First-principles data

| Compound | Space group | System | Method | Result | measured |
|---|---|---|---|---|---|
| tetragonal LiIn3 intermetallic | I4/mmm | - | r2SCAN | theoretical density 6.35 g/cm3; energy above the convex hull of competing phases 16 meV per atom; cohesive energy per atom 2.38 eV per atom; D(E_F) 0.33 per eV per atom | - |
| hexagonal CsNiBr3 (cesium nickel bromide) | P63/mmc | - | PBE | theoretical density 4.39 g/cm3; energy above the convex hull of competing phases -23 meV per atom; cohesive energy per atom 2.91 eV per atom | - |
| monoclinic KAuSb (potassium gold antimonide) | C2/m | non-spin-polarized | r2SCAN | theoretical density 5.65 g/cm3; cohesive energy per atom 2.75 eV per atom | - |
| orthorhombic YRhIr intermetallic | Cmcm | non-spin-polarized | r2SCAN | theoretical density 12.01 g/cm3; cohesive energy per atom 6.37 eV per atom; D(E_F) 0.32 per eV per atom | - |
| NaMo3Te3 | P63/m | - | r²SCAN+rVV10 | theoretical density 6.76 g/cm3; energy above the convex hull of competing phases -62 meV per atom; cohesive energy per atom 4.29 eV per atom | - |
| orthorhombic La2S3 (lanthanum sulfide) | Cmcm | - | r²SCAN+rVV10 | theoretical density 4.67 g/cm3; energy above the convex hull of competing phases 73 meV per atom; cohesive energy per atom 6.00 eV per atom | La2S3 (phase not stated): density = 4.911 g/cm³, cohesive energy = 6.04 eV per atom (heats of formation) |
| PbSeO3 | P21/m | - | rev-vdW-DF2 | theoretical density 6.94 g/cm3; energy above the convex hull of competing phases -58 meV per atom | density = 7.07 g/cm³ (molybdomenite) |
| CsRbCu2O2 | Amm2 | - | r²SCAN+rVV10 | theoretical density 4.33 g/cm3; energy above the convex hull of competing phases 17 meV per atom; cohesive energy per atom 3.66 eV per atom | - |